Simulation summary

According to HSE06 under pressure (with r2SCAN's cells and pressures), K₂ZnSiTe₄ in C2 has a derivative of the minimum direct HSE06 bandgap with respect to ln V of 0.36 eV.